Simulation summary

compound; space group; case; functional; remark; result
Cs2TeBrF6; Fm-3m, cubic; fixed Cs2SeBrF6 cell; optB88-vdW; -; DOS within ~0.2 eV of EF 0.380 states/eV per atom
La2SeS2; I-42d, tetragonal; -; DFT-r2SCAN; -; magnetic moment per atom 0.00 Bohr magnetons per atom
AlB2-type NbB2; P6/mmm; -; DFT (LDA); -; "DOS within ~0.2 eV of EF 0.327 states/eV per atom; ⟨vF⟩ 8.495 10⁵ m/s"
CsAgCl2; P4/nmm; -; DFT-r2SCAN; or more; effective hole mass mh* along the direction of largest mass 50 m₀
H2ZrTeO6; R-3, rhombohedral; -; DFT-r2SCAN; -; calculated electronic band gap 3.35 eV
TiAl2B6; R-3m, rhombohedral; -; DFT (LDA); -; enthalpy of formation -0.36 eV atom⁻¹
GeBi2Te4; -; nanosheet; DFT-PBEsol; -; hole eff. mass (directional harmonic avg.) 0.601 m₀
Fe3AuN; Pm-3m, cubic; -; DFT-r2SCAN; -; "mass density 10.75 g/cm3; signed distance to the hull of all other phases (positive above) -13 meV per atom; atomization energy per atom 4.53 eV atom⁻¹; density of states at the Fermi level 0.48 per eV per atom"
Eu5Au11In4; I4, tetragonal; -; DFT-PBE; -; "largest atom-resolved magnetic moment 6.71 Bohr magnetons; Js 0.17 T; modulus of the electron spin polarization P(EF) 8 %; energetic preference for ferromagnetism over the lowest-lying alternative ordering -1 meV per magnetic atom"
InGa3P4; P-4m2; -; PBEsol+D3; doubtful: it includes the strain energy of another functional's geometry; enthalpy of formation -0.33 eV atom⁻¹
rock-salt sodium fluoride; Fm-3m, cubic; -; r2SCAN+D4; -; electron effective mass 0.57 m₀
TiWAlC; P-6m2; -; PET-OMAD-S (machine-learned potential); -; enthalpy of formation -0.49 eV atom⁻¹